Calculated properties

| crystal | space group | case | functional | remark | result |
|---|---|---|---|---|---|
| α-quartz silica | P3₂21 | aluminum atom occupying a silicon lattice site (Al_Si) | hybrid DFT (HSE06) | - | spin magnetic moment in the +1 charge state 2 μB; spin magnetic moment in the 0 charge state 1 μB; spin magnetic moment in the -1 charge state 0 μB |
| monoclinic AuBiCaSe₃ | P2₁/m | - | r2SCAN+rVV10 | - | mean Ca Bader volume 13.7 Å^3; mean Bi Bader volume 22.6 Å^3; mean Au Bader volume 23.1 Å^3; mean Se Bader volume 28.9 Å^3 |
| hexagonal Cr₃Mg₂O₈ | P6₃mc | - | hybrid DFT (HSE06) | the magnetic order is undecided | largest local moment 1.74 μB; volume magnetization μ0M 0.52 T; E(lowest non-FM order) − E(FM) 0.0 meV per magnetic atom |
| tetragonal Al₃CuLa (001) surface | I4mm | top layer Cu, then 2 Al | DFT (r2SCAN) | - | work function Φ 4.49 eV |